Compound  Space group  Case  Method  Remark  Result
NaCsSeCl6  P312, #149  -  r²SCAN+rVV10  -  E_form -1.26 eV atom⁻¹
CsSb2F7  C2/c, #15  (100) face, terminated by a half layer of Cs over F  DFT (r2SCAN)  -  shift of the outer Cs atoms toward the vacuum, relative to the slab midplane -0.42 Å
AlCu  C2/m, #12  -  DFT (r2SCAN)  -  Im ε_inter at ħω = 3 eV 17; Im ε_inter at ħω = 5 eV 6.4
AlTi4N3(0001) (P63/mmc) on SiGe(110) (F-43m)  -  -  r²SCAN+rVV10  this method failed a lab check: work of separation  separation work 3.82 J/m2
amorphous tungsten-palladium-nitrogen (56 at.% W, 5 at.% Pd and 39 at.% N)  -  -  DFT (r2SCAN)  a learned potential made the glass  mass density 14.5 g cm⁻³
MoTe2(0001) (P63/mmc) covered by SrAgP(10-10) (P63/mmc)  -  -  r²SCAN+rVV10 with HSE06 band edges  -  VBO (SrAgP relative to MoTe2) 0.822 eV; CBO (SrAgP relative to MoTe2) 0.556 eV
AuK4I2Cl  Imma, #74  -  PET-OMAD-S (machine-learned potential)  -  Hill shear modulus 6.35 GPa; Young's modulus (Voigt–Reuss–Hill average) 16.60 GPa; highest Gamma-point phonon wavenumber of the calculated cell 134.9 cm⁻¹; ΔE vs. P-1 order -6.432 meV per atom; Poisson's ratio ν_H in the Hill approximation 0.307; isotropic aggregate V_P 2.552 km/s
ZnHgAg  I4mm, #107  -  r²SCAN+rVV10  -  modulus of rigidity (G) 14 GPa; Young's modulus (Y) 40 GPa
Ac2NI2Cl  Ibam  -  r²SCAN+rVV10  -  zz component of the I electric-field-gradient tensor in its principal axis system -7.17 ×10²¹ V/m²; EFG asymmetry parameter η at the I site 0.92; I NQCC (absolute value) 119 MHz; position of the highest-frequency peak in the iodine NQR spectrum 32.0 MHz; zz component of the Cl electric-field-gradient tensor in its principal axis system 3.38 ×10²¹ V/m²; EFG asymmetry parameter η at the Cl site 0.28
Sn6Ti5Hf5  Amm2, #38  -  DFT (r2SCAN)  -  atomic volume 20.2 A^3/atom
RaSiO3  P63/mmc, #194  -  DFT (r2SCAN)  -  ρ 7.34 g cm⁻³; formation energy ΔE_cp relative to the most competing phases 183 meV per atom; atomisation energy per atom 5.92 eV atom⁻¹
Ca4SbPO  I4mm, #107  electron carriers  HSE06 + SOC  -  Seebeck coefficient S at T = 600 K and doping concentration 1e+18 cm⁻³ -452 μV/K; Seebeck coefficient S at T = 600 K and doping concentration 1e+19 cm⁻³ -258 μV/K; Seebeck coefficient S at T = 600 K and doping concentration 1e+20 cm⁻³ -102 μV/K